DFT results

V2Fe3Al [Cmmm] by r2SCAN → EFG tensor eigenvalue V_zz for V 0.71 ×10²¹ V/m², V-site field-gradient asymmetry parameter 0.70, absolute value of the nuclear quadrupole coupling constant of vanadium 0.895 MHz, frequency of the uppermost V NQR line 0.182 MHz, EFG tensor eigenvalue V_zz for Al 1.55 ×10²¹ V/m², Al-site field-gradient asymmetry parameter 0.61
Zr-Ag-Bi compound Zr₆AgBi [Fmmm, No. 69] by r2SCAN → EFG tensor eigenvalue V_zz for Ag 11.4 ×10²¹ V/m², Ag-site field-gradient asymmetry parameter 0.66, EFG tensor eigenvalue V_zz for Bi -19.4 ×10²¹ V/m², Bi-site field-gradient asymmetry parameter 0.62, absolute value of the nuclear quadrupole coupling constant of bismuth 198 MHz, frequency of the uppermost Bi NQR line 32.0 MHz
Ca5Ge3F [I4/mcm] by r2SCAN → EFG tensor eigenvalue V_zz for F 0.85 ×10²¹ V/m², F-site field-gradient asymmetry parameter 0.00
calcium platinum phosphide (CaPt₅P₂) [Immm, No. 71] by r2SCAN → EFG tensor eigenvalue V_zz for Ca 2.13 ×10²¹ V/m², Ca-site field-gradient asymmetry parameter 0.20, absolute value of the nuclear quadrupole coupling constant of calcium 2.10 MHz, frequency of the uppermost Ca NQR line 0.449 MHz, EFG tensor eigenvalue V_zz for P 5.58 ×10²¹ V/m², P-site field-gradient asymmetry parameter 0.04
TlZnSO₄Cl [P2₁/c, No. 14] by r2SCAN → EFG tensor eigenvalue V_zz for Tl 5.24 ×10²¹ V/m², Tl-site field-gradient asymmetry parameter 0.56, EFG tensor eigenvalue V_zz for Zn -2.65 ×10²¹ V/m², Zn-site field-gradient asymmetry parameter 0.90, absolute value of the nuclear quadrupole coupling constant of zinc 7.81 MHz, frequency of the uppermost Zn NQR line 2.10 MHz
potassium silver cerium chloride (K₂AgCeCl₈) [P1̄, No. 2] by r²SCAN+rVV10 → EFG tensor eigenvalue V_zz for K 0.94 ×10²¹ V/m², K-site field-gradient asymmetry parameter 0.28, absolute value of the nuclear quadrupole coupling constant of potassium 1.36 MHz, frequency of the uppermost K NQR line 0.691 MHz, EFG tensor eigenvalue V_zz for Ag 4.37 ×10²¹ V/m², Ag-site field-gradient asymmetry parameter 0.52
vanadium iron germanide (VFe₆Ge) [P4/mmm, No. 123] by r2SCAN → EFG tensor eigenvalue V_zz for V 0.07 ×10²¹ V/m², V-site field-gradient asymmetry parameter 0.00, absolute value of the nuclear quadrupole coupling constant of vanadium 0.091 MHz, frequency of the uppermost V NQR line 0.020 MHz, EFG tensor eigenvalue V_zz for Ge 0.71 ×10²¹ V/m², Ge-site field-gradient asymmetry parameter 0.00
In₃Se₂S₂ [C2/m, No. 12] by r²SCAN+rVV10 → EFG tensor eigenvalue V_zz for Se -9.60 ×10²¹ V/m², Se-site field-gradient asymmetry parameter 0.97, EFG tensor eigenvalue V_zz for S -6.56 ×10²¹ V/m², S-site field-gradient asymmetry parameter 0.51, absolute value of the nuclear quadrupole coupling constant of sulfur 11.0 MHz, frequency of the uppermost S NQR line 5.73 MHz
Pb7TeBr12 [R-3] by r²SCAN+rVV10 → EFG tensor eigenvalue V_zz for Te 2.53 ×10²¹ V/m², Te-site field-gradient asymmetry parameter 0.00
InAg₂SbS₄ [Pmn2₁, No. 31] by r²SCAN+rVV10 → EFG tensor eigenvalue V_zz for Sb -17.1 ×10²¹ V/m², Sb-site field-gradient asymmetry parameter 0.23, absolute value of the nuclear quadrupole coupling constant of antimony 225 MHz, frequency of the uppermost Sb NQR line 66.7 MHz
BaNbF6 [R-3m] by r2SCAN → EFG tensor eigenvalue V_zz for Ba 1.10 ×10²¹ V/m², Ba-site field-gradient asymmetry parameter 0.00, absolute value of the nuclear quadrupole coupling constant of barium 6.27 MHz, frequency of the uppermost Ba NQR line 3.14 MHz, EFG tensor eigenvalue V_zz for Nb -13.6 ×10²¹ V/m², Nb-site field-gradient asymmetry parameter 0.00
calcium palladium boride (CaPd₄B) [Pnma, No. 62] by r2SCAN → EFG tensor eigenvalue V_zz for Ca 1.74 ×10²¹ V/m², Ca-site field-gradient asymmetry parameter 0.79, absolute value of the nuclear quadrupole coupling constant of calcium 1.72 MHz, frequency of the uppermost Ca NQR line 0.343 MHz, EFG tensor eigenvalue V_zz for B -0.65 ×10²¹ V/m², B-site field-gradient asymmetry parameter 0.66
Sr2YNbO6 [Fm-3m] by r2SCAN → EFG tensor eigenvalue V_zz for Sr 0.00 ×10²¹ V/m², EFG tensor eigenvalue V_zz for Y 0.00 ×10²¹ V/m², EFG tensor eigenvalue V_zz for Nb 0.00 ×10²¹ V/m², EFG tensor eigenvalue V_zz for O -2.29 ×10²¹ V/m², O-site field-gradient asymmetry parameter 0.00, absolute value of the nuclear quadrupole coupling constant of oxygen 1.41 MHz
yttrium ruthenium germanide (YRuGe₂) [P2₁/m, No. 11] by r2SCAN → EFG tensor eigenvalue V_zz for Y -2.50 ×10²¹ V/m², Y-site field-gradient asymmetry parameter 0.53, EFG tensor eigenvalue V_zz for Ru -4.24 ×10²¹ V/m², Ru-site field-gradient asymmetry parameter 0.31, absolute value of the nuclear quadrupole coupling constant of ruthenium 47.2 MHz, frequency of the uppermost Ru NQR line 13.9 MHz
calcium gold aluminum germanide (Ca₂Au₃Al₄Ge₂) [Cmmm, No. 65] by r2SCAN → EFG tensor eigenvalue V_zz for Ca 1.08 ×10²¹ V/m², Ca-site field-gradient asymmetry parameter 0.59, absolute value of the nuclear quadrupole coupling constant of calcium 1.07 MHz, frequency of the uppermost Ca NQR line 0.221 MHz, EFG tensor eigenvalue V_zz for Ge 7.12 ×10²¹ V/m²
Sr-Zn-Bi compound Sr₈ZnBi₅ [I4̄, No. 82] by r²SCAN+rVV10 → EFG tensor eigenvalue V_zz for Zn -6.53 ×10²¹ V/m², Zn-site field-gradient asymmetry parameter 0.00, absolute value of the nuclear quadrupole coupling constant of zinc 19.3 MHz, frequency of the uppermost Zn NQR line 5.78 MHz
calcium gold antimonide (CaAu₈Sb₃) [P1, No. 1] by r2SCAN → EFG tensor eigenvalue V_zz for Ca -0.54 ×10²¹ V/m², Ca-site field-gradient asymmetry parameter 0.47, absolute value of the nuclear quadrupole coupling constant of calcium 0.534 MHz, frequency of the uppermost Ca NQR line 0.112 MHz
cesium gadolinium oxide (Cs₃GdO₃) [C2/m, No. 12] by r²SCAN+rVV10 → EFG tensor eigenvalue V_zz for Gd 25.9 ×10²¹ V/m², Gd-site field-gradient asymmetry parameter 0.46, absolute value of the nuclear quadrupole coupling constant of gadolinium 795 MHz, frequency of the uppermost Gd NQR line 412 MHz
Ti-Ga-Al compound Ti₅Ga₃Al [P6₃/mcm, No. 193] by r2SCAN → EFG tensor eigenvalue V_zz for Ga -6.45 ×10²¹ V/m², Ga-site field-gradient asymmetry parameter 0.13, absolute value of the nuclear quadrupole coupling constant of gallium 26.7 MHz, frequency of the uppermost Ga NQR line 13.4 MHz, EFG tensor eigenvalue V_zz for Al -0.76 ×10²¹ V/m², Al-site field-gradient asymmetry parameter 0.00
lanthanum platinum antimonide (La₆PtSb₂) [P6̄2m, No. 189] by r²SCAN+rVV10 → EFG tensor eigenvalue V_zz for Sb 0.94 ×10²¹ V/m², absolute value of the nuclear quadrupole coupling constant of antimony 12.4 MHz, frequency of the uppermost Sb NQR line 3.46 MHz
barium iron protactinium sulfide (Ba₂FePaS₅) [Cmc2₁, No. 36] by r²SCAN+rVV10 → EFG tensor eigenvalue V_zz for Fe -6.43 ×10²¹ V/m², Fe-site field-gradient asymmetry parameter 0.98
ScNiRu2B [P4/mmm] by r2SCAN → EFG tensor eigenvalue V_zz for Sc -1.22 ×10²¹ V/m², Sc-site field-gradient asymmetry parameter 0.00, absolute value of the nuclear quadrupole coupling constant of scandium 6.51 MHz, frequency of the uppermost Sc NQR line 1.39 MHz, EFG tensor eigenvalue V_zz for Ni 0.88 ×10²¹ V/m², Ni-site field-gradient asymmetry parameter 0.00
yttrium manganese silicide (YMnSi₂) [P2₁/m, No. 11] by r2SCAN → EFG tensor eigenvalue V_zz for Y 2.46 ×10²¹ V/m², Y-site field-gradient asymmetry parameter 0.69, EFG tensor eigenvalue V_zz for Mn -4.03 ×10²¹ V/m², Mn-site field-gradient asymmetry parameter 0.78, absolute value of the nuclear quadrupole coupling constant of manganese 32.2 MHz, frequency of the uppermost Mn NQR line 8.83 MHz
CeReB4 [Pbam] by r2SCAN → EFG tensor eigenvalue V_zz for Re -4.23 ×10²¹ V/m², Re-site field-gradient asymmetry parameter 0.47, absolute value of the nuclear quadrupole coupling constant of rhenium 198 MHz, frequency of the uppermost Re NQR line 57.2 MHz
NbKOBr₄ [C2, No. 5] by r²SCAN+rVV10 → EFG tensor eigenvalue V_zz for K 0.54 ×10²¹ V/m², K-site field-gradient asymmetry parameter 0.67, absolute value of the nuclear quadrupole coupling constant of potassium 0.788 MHz, frequency of the uppermost K NQR line 0.423 MHz, EFG tensor eigenvalue V_zz for Nb -14.5 ×10²¹ V/m², Nb-site field-gradient asymmetry parameter 0.10
yttrium copper tin telluride (YCuSnTe₃) [Cmcm, No. 63] by r²SCAN+rVV10 → EFG tensor eigenvalue V_zz for Y -2.43 ×10²¹ V/m², Y-site field-gradient asymmetry parameter 0.05, EFG tensor eigenvalue V_zz for Cu 0.64 ×10²¹ V/m², Cu-site field-gradient asymmetry parameter 0.29, absolute value of the nuclear quadrupole coupling constant of copper 3.43 MHz, frequency of the uppermost Cu NQR line 1.74 MHz
Cr₂MnAsO₈ [Cmmm, No. 65] by r²SCAN+U → EFG tensor eigenvalue V_zz for Mn -4.29 ×10²¹ V/m², Mn-site field-gradient asymmetry parameter 0.59, absolute value of the nuclear quadrupole coupling constant of manganese 34.3 MHz, frequency of the uppermost Mn NQR line 9.71 MHz, EFG tensor eigenvalue V_zz for Cr 4.88 ×10²¹ V/m², Cr-site field-gradient asymmetry parameter 0.77
RuSbO₄ [I4₁md, No. 109] by r2SCAN → EFG tensor eigenvalue V_zz for Ru -12.4 ×10²¹ V/m², Ru-site field-gradient asymmetry parameter 0.69, absolute value of the nuclear quadrupole coupling constant of ruthenium 138 MHz, frequency of the uppermost Ru NQR line 38.3 MHz, EFG tensor eigenvalue V_zz for Sb -6.21 ×10²¹ V/m², Sb-site field-gradient asymmetry parameter 0.02
OsRb₂O₂F₄ [C2/m, No. 12] by r2SCAN → EFG tensor eigenvalue V_zz for Rb -1.46 ×10²¹ V/m², Rb-site field-gradient asymmetry parameter 0.41, absolute value of the nuclear quadrupole coupling constant of rubidium 4.71 MHz, frequency of the uppermost Rb NQR line 2.42 MHz, EFG tensor eigenvalue V_zz for O -7.58 ×10²¹ V/m², O-site field-gradient asymmetry parameter 0.03
cesium lithium actinium bromide (Cs₂LiAcBr₆) [P2₁/c, No. 14] by r²SCAN+rVV10 → EFG tensor eigenvalue V_zz for Cs 2.58 ×10²¹ V/m², Cs-site field-gradient asymmetry parameter 0.54, absolute value of the nuclear quadrupole coupling constant of cesium 0.214 MHz, frequency of the uppermost Cs NQR line 0.044 MHz, EFG tensor eigenvalue V_zz for Li 0.006 ×10²¹ V/m², Li-site field-gradient asymmetry parameter 0.26
sodium lithium niobium chloride (NaLiNbCl₆) [P3̄1c, No. 163] by r²SCAN+rVV10 → EFG tensor eigenvalue V_zz for Cl 8.34 ×10²¹ V/m², Cl-site field-gradient asymmetry parameter 0.58, absolute value of the nuclear quadrupole coupling constant of chlorine 16.5 MHz, frequency of the uppermost Cl NQR line 8.69 MHz
LaB₂C₂ [P4/mbm, No. 127] by r2SCAN → EFG tensor eigenvalue V_zz for La -6.56 ×10²¹ V/m², La-site field-gradient asymmetry parameter 0.00, absolute value of the nuclear quadrupole coupling constant of lanthanum 32.7 MHz, frequency of the uppermost La NQR line 7.00 MHz, EFG tensor eigenvalue V_zz for B 1.56 ×10²¹ V/m², B-site field-gradient asymmetry parameter 0.22